{"formula": "Mg6AgIn3", "sg": "P21/m", "xc": "DFT-r2SCAN", "net magnetic moment [μB per formula unit]": 0.00}
{"formula": "Cs2PbCdBr6", "sg": "Fm-3m, cubic", "xc": "r2SCAN+rVV10", "net magnetic moment [μB per formula unit]": 0.00}
{"formula": "Zn4SnS6", "sg": "C222", "xc": "HSEsol", "net magnetic moment [μB per formula unit]": 0.00}
{"formula": "ZnVO3", "sg": "Cmcm, orthorhombic", "xc": "TM", "net magnetic moment [μB per formula unit]": 1.0}